## LaCuO3 (space group R-3c), -2% uniaxial strain along [0001]
PBEsol+DMFT results
largest lasting moment of a d shell in the paramagnet: 0.114 μB
largest instantaneous moment of a d shell: 0.940 μB
mass enhancement of the quasiparticles: 1.320

## Pb4AuRb3 (space group Pmmn, #59), (110) facet, top layer a half-occupied layer of Rb, then Rb and Pb
r2SCAN results
tensile surface stress averaged over directions: 0.1 N/m